Calculated properties

formula  space group  case  method  remark  result
Ca2CuRuO6  C2  -  r2SCAN+U  -  quadrupole coupling size (Cu) 32.3 MHz; highest NQR line (Cu) 16.2 MHz; field gradient Vzz (Ru) 2.81 ×10²¹ V/m²; field gradient's asymmetry (Ru) 0.07; quadrupole coupling size (Ru) 31.3 MHz; highest NQR line (Ru) 9.37 MHz
AlLaSr  P63/mmc  -  r2SCAN  -  energy of formation -0.10 eV/atom
Al0.0625Ga0.9375As0.5625Sb0.4375/In0.5Al0.5As on InP(001)  -  -  HSE06 + spin-orbit coupling  -  electron barrier from the first layer into the second 0.0346 eV; hole barrier from the first layer into the second 0.631 eV; calculated first layer's gap 0.764 eV; calculated second layer's gap 1.43 eV
TiZn6Zr5  Cmmm  -  r2SCAN  -  field gradient Vzz (Ti) -0.67 ×10²¹ V/m²; field gradient's asymmetry (Ti) 0.08; quadrupole coupling size (Ti) 3.99 MHz; highest NQR line (Ti) 0.854 MHz
I41md TaP(101) on F-43m InAs(110)  -  -  r2SCAN+rVV10  -  shortest distance across 2.63 Å; interface dipole 0.23 eV
Na4P3  Cmcm  -  r2SCAN  -  states at the Fermi level per eV per atom of its element (P 3p) 0.28
AlBS3  Cmc21  -  r2SCAN+rVV10  -  bulk over shear modulus 1.51; longitudinal sound speed 5.98 km/s; transverse sound speed 3.55 km/s; mean sound speed 3.93 km/s; Debye temperature 458 K; minimum lattice thermal conductivity 1.1 W/(m K)
AlIn4P4Sb  Imm2  (001)-plane biaxial strain: +3%  PBEsol  doubtful  extinction coefficient at 589 nm 0.973
GeMn4SiW2  P4/mmm  -  r2SCAN  -  calculated band gap 0.00 eV
TbTl3  Pm-3m  -  r2SCAN  -  unscreened plasma energy of free electrons 6.42 eV; lowest plasmon 10.99 eV; plasmonic quality −ε1/ε2 at 633 nm 0.96; sunlight absorbed by an opaque piece 24 %; daylight through a 10 nm film 24 %; mean interband ε2 from 800 to 2500 nm 49
AlNi3Ti2  Cmmm  -  r2SCAN  -  calculated band gap 0.00 eV
Bi2PdO4  P4/ncc  -  r2SCANh  -  energy of formation -1.08 eV/atom